First-principles data

| Compound | Space group | System | Theory | Remark | Result |
|---|---|---|---|---|---|
| Ag$_2$Pt$_4$MoTi | No. 115 | - | HSE06 | - | ΔH$_f$ -0.2 eV atom⁻¹ |
| Rh$_6$MgSb$_4$ | No. 187 | - | r²SCAN | - | absorption cross section per unit volume of a small sphere in water from 400 to 700 nm 14 μm²/μm³; absorption cross section per unit volume of a small sphere in water from 700 to 1350 nm 5.5 μm²/μm³ |
| Ca3MoN3 | P63/m | - | r²SCAN | - | number of electrons outside the atoms per formula unit 0.09 |
| MgNi3O6 | P-1 | - | r²SCAN | - | maximum magnetic moment on an individual atom 0.83 μB; magnetic polarization J 0.00 T; energy change from FM to the most stable non-FM ordering -2 meV per magnetic atom |
| Sn$_2$MgO$_5$ | No. 63 | - | HSE06 | - | calculated minimum direct band gap 3.76 eV; calculated SOC-corrected band gap 3.60 eV |
| tetragonal pentavanadium trisilicide(1 1 2) surface | - | - | PBEsol | - | work function 4.0 eV |
| RbCaF$_3$(110) deposited on IrSb$_3$(110) | - | - | r²SCAN+rVV10 | - | shortest interfacial contact distance 2.22 Å |
| As2SO6 | P21212 | - | r²SCAN+rVV10 | - | energy above the convex hull 0.0 meV atom⁻¹; atomisation energy per atom 4.25 eV atom⁻¹; mass density 3.68 g/cm^3 |
| Sn$_4$Zn$_3$PtBa$_2$ | No. 115 | - | r²SCAN | - | imaginary dielectric function ε$_2$ (interband only) at 3 eV 12; imaginary dielectric function ε$_2$ (interband only) at 5 eV 7.3 |
| RhLaGeF | No. 129 | - | r²SCAN | - | average La Bader charge 1.87 e; average Rh Bader charge -0.67 e; average Ge Bader charge -0.35 e; average F Bader charge -0.86 e |
| Rb$_6$Si$_2$O$_7$ | No. 14 | mobile holes (h⁺) | r²SCAN+SOC | The holes are so heavy that they may hop rather than move in bands, which the calculation assumes | thermoelectric power at 600 K and a carrier density of 1e+18 cm⁻³ 743 μV K⁻¹; thermoelectric power at 600 K and a carrier density of 1e+19 cm⁻³ 544 μV K⁻¹; thermoelectric power at 600 K and a carrier density of 1e+20 cm⁻³ 346 μV K⁻¹; thermoelectric power at 600 K and a carrier density of 1e+21 cm⁻³ 149 μV K⁻¹ |
| CoPt(001) deposited on Cs$_2$SnCl$_6$(100) | - | - | r²SCAN+rVV10 | - | shortest interfacial contact distance 3.34 Å; interface dipole barrier 0.82 eV |
| CrB-type CoY | No. 63 | - | PBEsol+DMFT | - | largest lasting magnetic moment of any d shell in the paramagnetic regime 0.264 μB; maximum instantaneous local moment of a d shell 1.461 μB; quasiparticle mass enhancement 1.414 |
| Mg$_3$CaBa$_4$ | No. 47 | - | r²SCAN | - | energy above the convex hull 54 meV atom⁻¹; atomisation energy per atom 1.93 eV atom⁻¹; mass density 3.07 g/cm^3 |
| YAl3N4 | Cm | - | r²SCAN | - | ΔH$_f$ -1.4 eV atom⁻¹ |
| Ce5Ge3C | Pm | - | r²SCAN | - | ω$_p$ 0.56 eV; RMS Fermi velocity 0.57 ×10⁵ m/s; ρλ 110 ×10⁻¹⁶ Ω m²; minimum plasma frequency 0.48 eV; max. plasma freq. 0.64 eV; ρ × λ (best axis) 86.3 ×10⁻¹⁶ Ω m² |